DFT results

Crystal; Symmetry; System; Theory; Remark; Result
Ag2GaAlO4; I-4; electrons; r2SCAN with spin–orbit coupling; The undoped crystal's own electrons and holes change the coefficient by 10 μV/K or more up to 10¹⁸ per cm³ at 900 K, and the second set's often at heavier doping and lower temperature too. Those values hang on the gap, and on giving electrons and holes the same relaxation time. r2SCAN usually makes a gap too narrow. HSE06 gives these bands a gap of 1.95 eV; "Seebeck coefficient (1e+18 cm⁻³ doping, 900 K) -375 μV K⁻¹; Seebeck coefficient (1e+19 cm⁻³ doping, 900 K) -288 μV K⁻¹; Seebeck coefficient (1e+20 cm⁻³ doping, 900 K) -122 μV K⁻¹"
ordered Mg0.2Hg0.8S0.2Se0.2Te0.6; #8; -; r2SCAN+D3(BJ)-ATM; -; V/N 31 Å^3/atom
wolframite-type GaTaO4; -; +1% uniaxial strain along [100], other dimensions held; DFT-PBEsol; -; "lowest optical phonon frequency at Γ (imaginary shown as negative) 111.9 1/cm; mean clamped-ion dielectric constant 5.088; isotropically averaged refractive index n(λ → ∞) 2.256"
CaYAu5Ga2; #123; -; DFT (r2SCAN); -; "calcium 3d density of states at the Fermi energy per eV per calcium atom 0.31; yttrium 4d density of states at the Fermi energy per eV per yttrium atom 0.86; gold 5d density of states at the Fermi energy per eV per gold atom 0.088; gallium 4s density of states at the Fermi energy per eV per gallium atom 0.068; gallium 4p density of states at the Fermi energy per eV per gallium atom 0.36"